DFT results

Within HSE06 hybrid DFT, AlCuNiZr (F-43m) (under biaxial strain of +1.5% in the (001) plane) is found to have a frequency of the lowest Γ-point optical mode (negative values denote imaginary frequencies) of 115.0 cm^-1. CdSb4TeTl4 (R3m) was studied in DFT (PBEsol), where its frequency of the lowest Γ-point optical mode (negative values denote imaginary frequencies) equals 17.30 cm^-1. ordered In0.4Al0.6As (I-4m2) (under 1 GPa) was studied in HSE06 hybrid DFT, where its frequency of the lowest Γ-point optical mode (negative values denote imaginary frequencies) equals 50.77 cm^-1. CoTi5 (P4/mmm) was studied in DFT (PBEsol), where its frequency of the lowest Γ-point optical mode (negative values denote imaginary frequencies) equals 100.5 cm^-1. Within PET-MAD-S 1.6 (machine-learned potential), BaO6PbS (P312) (using the RaPbSO6 cell parameters) is found to have a frequency of the lowest Γ-point optical mode (negative values denote imaginary frequencies) of 92.73 cm^-1. Li2HfI6 (R-3) was studied in vdW-DF3-opt2, where its frequency of the lowest Γ-point optical mode (negative values denote imaginary frequencies) equals 51.21 cm^-1. InLaSSe (Pm) (using the LaAlSeS cell parameters) was studied in DFT (PBEsol), where its frequency of the lowest Γ-point optical mode (negative values denote imaginary frequencies) equals 49.29 cm^-1. GeSi5 (I-4m2) (under 1 GPa) was studied in DFT (PBEsol), where its frequency of the lowest Γ-point optical mode (negative values denote imaginary frequencies) equals 105.5 cm^-1, its average lattice thermal conductivity at room temperature equals 54.49 W/m-K, its κ_lat ⊥ c at room temperature equals 58.78 W/m-K and its average lattice thermal conductivity of the isotopically pure crystal at room temperature equals 59.50 W/m-K. CrHf4 (I4/m) (using the Hf4W cell parameters) was studied in DFT (PBEsol), where its frequency of the lowest Γ-point optical mode (negative values denote imaginary frequencies) equals 31.90 cm^-1. Within r2SCAN meta-GGA, CoGePt (F-43m) is found to have a frequency of the lowest Γ-point optical mode (negative values denote imaginary frequencies) of 202.4 cm^-1. Within PET-OMat-S (machine-learned potential), ordered InP0.125As0.75Sb0.125 (R3m) is found to have a frequency of the lowest Γ-point optical mode (negative values denote imaginary frequencies) of 20.58 cm^-1, an average lattice thermal conductivity at room temperature of 7.414 W/m-K, a κ_lat ⊥ c at room temperature of 7.969 W/m-K, a lattice thermal conductivity parallel to c (300 K) of 6.305 W/m-K and an average lattice thermal conductivity of the isotopically pure crystal at room temperature of 7.426 W/m-K. Within r2SCAN meta-GGA, ScAsO4 (P2/c) is found to have a frequency of the lowest Γ-point optical mode (negative values denote imaginary frequencies) of 164.4 cm^-1, a direction-averaged optical dielectric constant of 4.351 and a long-wavelength index of refraction (isotropic average) of 2.086. Within HSE06 hybrid DFT, C4MoTi3 (R-3m) is found to have a frequency of the lowest Γ-point optical mode (negative values denote imaginary frequencies) of 123.2 cm^-1. ordered PdIn0.5Al0.5 (P4/mmm) was studied in HSE06 hybrid DFT, where its frequency of the lowest Γ-point optical mode (negative values denote imaginary frequencies) equals 85.95 cm^-1. IO3Rb (R3m) was studied in DFT (PBEsol), where its frequency of the lowest Γ-point optical mode (negative values denote imaginary frequencies) equals 81.15 cm^-1. Within r2SCAN meta-GGA, Na2CdZn3AlGaSe8 (P1) is found to have a frequency of the lowest Γ-point optical mode (negative values denote imaginary frequencies) of 42.96 cm^-1.